Crystal; Symmetry; Case; Functional; Enthalpy of solution of Nb [eV]; E_sol(Nb) at the solubility limit [eV]; Misfit volume of Nb [Å3]
Ti₃AlC₄; Pm-3m; Nb at infinite dilution; r2SCAN meta-GGA; -3.81; -2.21; 3.1